First-principles data

r2SCAN+rVV10 gives K4InI5 (I4/mmm, #139) a unit cell volume of 851.2 Å³ and a number of formula units Z of 2.